TiCo2NiSi5 (P3m1) | M11-L | R at 589 nm 46.06 % | refractive index at 589 nm 4.105 | extinction coefficient k at 589 nm 2.093 | refractive index at 193 nm 1.817 | extinction coefficient k at 193 nm 2.666
V2MoGe (Ama2), fixed V2MoSi cell | r²SCAN | R at 589 nm 60.38 % | refractive index at 589 nm 4.399 | extinction coefficient k at 589 nm 3.906 | refractive index at 193 nm 1.723 | extinction coefficient k at 193 nm 2.400